DFT results

Sr3Ir4Si4 (Immm) was studied in r2SCAN, where its unscreened Drude plasma frequency ħω_p equals 3.27 eV, its minimum principal-axis bare plasma energy ħω_p,min equals 2.02 eV, its lowest bulk plasmon energy equals 15.66 eV, its plasmonic quality factor −ε_1/ε_2 at 633 nm equals 0.08, its solar-weighted absorptance of an optically thick sample equals 45 % and its VLT (10 nm film) equals 30 %. Au3GeBi2 (Imm2, no. 44) was studied in r2SCAN, where its imaginary part of the interband dielectric function at 3 eV equals 12 and its imaginary part of the interband dielectric function at 5 eV equals 5.4. Ca2Ag4Ga5 (Immm) was studied in r2SCAN, where its perceptual lightness L* equals 83, its CIELAB a* equals -1, its CIELAB b* equals 2 and its colour coordinate C* (CIELAB) equals 2. Within r2SCAN+rVV10, P41212 SiO2(101) on R-3 ZnSnF6(01-12) is found to have a shortest interfacial contact distance of 1.58 angstrom. buckhornite (AuBiPb2Te2S3) was studied in r2SCAN+rVV10, where its abs. cross section per particle volume (small sphere in water, 400–700 nm) equals 6.1 μm²/μm³ and its abs. cross section per particle volume (small sphere in water, 700–1350 nm) equals 3.5 μm²/μm³. Within r2SCAN+rVV10, CuCs2BrCl3 (I4mm, no. 107) is found to have a ΔH_f of -1.62 eV per atom. PbTl3I5 (P212121, no. 19) was studied in r2SCAN+rVV10, where its avg. Bader charge (Tl) equals 0.61 e, its avg. Bader charge (Pb) equals 1.03 e and its avg. Bader charge (I) equals -0.57 e. CaN3H13B2 (P21/c, no. 14) was studied in HSE06, where its calculated energy band gap of an isolated layer equals 5.28 eV. Within r2SCAN, PtCo2Se4 (Fd-3m, no. 227) is found to have a calculated bandgap of 0.00 eV. C13H14Cl2SiZr (P-1, no. 2) was studied in r2SCAN+rVV10, where its elastic modulus c11 equals 21.8 GPa, its elastic modulus c12 equals 8.8 GPa, its elastic modulus c13 equals 9.1 GPa, its elastic modulus c22 equals 19.3 GPa, its elastic modulus c23 equals 7.8 GPa and its elastic modulus c33 equals 24.8 GPa. Within r2SCAN, BiNbO4 (C2/c) is found to have a bulk modulus B_0 of 138 GPa. ZrSr2O2Se2 (I4/mmm, no. 139) was studied in SevenNet-0 (machine-learned potential), where its G_VRH equals 32.66 GPa, its modulus of elasticity (Hill average) equals 84.13 GPa, its elastic stiffness c11 equals 163.7 GPa, its elastic stiffness c12 equals 71.03 GPa, its elastic stiffness c13 equals 23.90 GPa and its elastic stiffness c33 equals 83.48 GPa. The neutral point defect In_i in InBaTeO6 (P312, no. 149) (27-atom cell, chemical potentials of the pure elements) was studied in LDA (remark: doubtful: it includes the strain energy of another functional's geometry), where its formation enthalpy equals -6.57 eV. Within AFQMC on cohesion (against r2SCAN), wurtsalt ZnZrN2 (P3m1) is found to have an auxiliary-field quantum Monte Carlo correction to the cohesive energy of 0.13 eV per atom. NiSb3 (Im-3, no. 204) was studied in r2SCAN, where its imaginary part of the interband dielectric function at 3 eV equals 20 and its imaginary part of the interband dielectric function at 5 eV equals 7.7. Within r2SCAN, ScZrZn (I4mm) is found to have an imaginary part of the interband dielectric function at 0.5 eV of 62, an imaginary part of the interband dielectric function at 0.75 eV of 46, an imaginary part of the interband dielectric function at 1 eV of 40, an imaginary part of the interband dielectric function at 1.25 eV of 30, an imaginary part of the interband dielectric function at 1.5 eV of 21 and an imaginary part of the interband dielectric function at 2 eV of 22. Within r2SCAN, FeAsSe (P21, no. 4) is found to have an elastic modulus c46 of -22.2 GPa. ZrW2(110)/TbNiSb(110) was studied in r2SCAN+rVV10 (remark: this method failed a lab check: work of separation), where its work of separation (WoS) equals 3.18 J/m². Within HSE06, the (010) surface of La2RhSn4 (Amm2) (4.6 Å film) is found to have a calculated bandgap of 0.00 eV. bilayer LaAgP2Se6 was studied in r2SCAN+rVV10 (remark: this method failed a lab check: work of separation), where its reversible work of separation per unit interface area equals 0.264 J/m². Within PET-MAD-S 1.6 (machine-learned potential), the Ga2Zn2Ca2Ba (11-20) surface (R-3m, no. 166) (slab thickness = 11.4 Å) is found to have a specific surface energy of 0.80 J/m². Within PBEsol, In2AgCu2Pd3 (R3m, no. 160) is found to have a cell volume per atom of 15.3 Å³ per atom. Pd4MgBa2Sb3 (P-4m2, no. 115) was studied in r2SCAN, where its Ba-site V_zz equals -2.36 ×10²¹ V/m², its η of the EFG at Ba equals 0.65, its magnitude of e²qQ/h at the Ba site equals 13.5 MHz, its maximum barium nuclear quadrupole resonance (NQR) frequency equals 7.20 MHz, its Mg-site V_zz equals 1.33 ×10²¹ V/m² and its η of the EFG at Mg equals 0.00. PdVTa6 (I4/mmm, no. 139) was studied in r2SCAN, where its V-site μ_spin magnitude (incl. SOC) equals 0.84 Bohr magnetons. SrSb (P-62m) (at 300 K) was studied in r2SCAN+rVV10, where its κ_L along a equals 2.6 W/m-K, its κ_L,b equals 2.6 W/m-K and its lattice thermal conductivity along the c axis equals 3.0 W/m-K. GaZr2 (I4/mcm, no. 140) was studied in r2SCAN, where its bulk modulus B_0 equals 112 GPa. AgIr2F11 (I4/mcm) was studied in r2SCAN, where its ΔH_f equals -1.58 eV per atom. Ga4Zn2Ba3 (C2/m, no. 12) was studied in r2SCAN, where its distance between nearest gallium atoms equals 2.53 angstrom, its Zn–Ga nearest-neighbor distance equals 2.56 angstrom, its Ba–Zn nearest-neighbor distance equals 3.41 angstrom and its Ba–Ga nearest-neighbor distance equals 3.43 angstrom. Within r2SCAN+rVV10 with HSE06 band edges, F-43m ZnSe(110) on I-42d ZnGeAs2(110) is found to have a valence band offset (ZnSe relative to ZnGeAs2) of -1.02 eV and a conduction band offset (ZnSe relative to ZnGeAs2) of 0.295 eV. HfCoSr2O6 (P4/mmm, no. 123) was studied in r2SCAN+U, where its Co–O nearest-neighbor distance equals 1.80 angstrom, its Hf–O nearest-neighbor distance equals 2.03 angstrom and its Sr–O nearest-neighbor distance equals 2.68 angstrom. Within r2SCAN, the indium phosphide (001)/Gd5Si3 interface is found to have a specific interfacial energy of -1.11 J/m². Within r2SCAN+rVV10, PaNa3Se4 (Cmmm, no. 65) is found to have a ΔH_f of -1.50 eV per atom.